DFT results

r2SCAN+rVV10 gives a freestanding sheet of boron nitride (P-6m2) (2 layers) a cleavage energy of 0.40 J m-2. PBE+D3(BJ) gives a freestanding sheet of beta-gallium monoselenide (2 layers) a cleavage energy of 0.30 J m-2. LDA predicts that a freestanding sheet of plumbous oxide (P4/nmm) (4 layers) has a cleavage energy of 0.33 J m-2. LDA gives a sheet of Hf2ZrS6 (R-3) (1 layer) a cleavage energy of 0.30 J m-2. rev-vdW-DF2 gives a freestanding sheet of PbSnO₂ (P4mm) (1 layer) a cleavage energy of 0.44 J m-2. SevenNet-l3i5+D3(BJ) (machine-learned potential) predicts that a freestanding sheet of monoclinic germanium monoarsenide (C2/m) (1 layer) has a cleavage energy of 0.50 J m-2. PET-MAD-S 1.6+D3(BJ) (machine-learned potential) predicts that a sheet of PbZnSeTe (R3m) (1 layer) has a cleavage energy of 0.27 J m-2. rev-vdW-DF2 predicts that a freestanding sheet of alpha-tin(II) oxide (P4/nmm) (1 layer) has a cleavage energy of 0.41 J m-2.